Calculated properties

LaZnCd (P63/mmc) by DFT (r2SCAN) => cell volume V 149.5 Å³, number of formula units Z 2